Simulation summary

K₂SnSe₃ in P-1; AMSET without the carriers' screening of phonons (r²SCAN's bands fitted to HSE06's, with spin-orbit coupling); fraction of electron scattering due to polar phonons in the pure crystal at 900 K: 99 %; AMSET n-type PF_best/PF_worst at 900 K and the optimal doping for the best axis: 2.6; peak n-type thermoelectric power factor S²σ at 900 K along the most favorable axis, from AMSET: 2.4 μW/(cm K²); AMSET n-type conductivity at 900 K for n = 10¹⁹ cm⁻³: 4 S/cm; μn from AMSET at 900 K and 10¹⁹ electrons/cm³: 3 cm2/V·s